Simulation summary

Task: estimate the DFT-r2SCAN result for AlCaGe2Sr2 (Ibam).
Answer: mean Bader charge (Sr) 1.25 e, mean Bader charge (Ca) 1.26 e, mean Bader charge (Al) 1.18 e and mean Bader charge (Ge) -2.47 e

Task: estimate the r²SCAN+rVV10 result for C2H6N4S (P-1).
Answer: mean Bader charge (C) 1.19 e, mean Bader charge (H) 0.48 e, mean Bader charge (N) -1.33 e and mean Bader charge (S) 0.07 e

Task: estimate the DFT-r2SCAN result for ilmenite-type O3SnZn (R-3).
Answer: mean Bader charge (Zn) 1.38 e, mean Bader charge (Sn) 2.53 e and mean Bader charge (O) -1.30 e

Task: estimate the DFT-r2SCAN result for Ba2CaPt4Sn3 (P-4m2).
Answer: mean Bader charge (Ba) 1.30 e, mean Bader charge (Ca) 1.33 e, mean Bader charge (Pt) -1.26 e and mean Bader charge (Sn) 0.37 e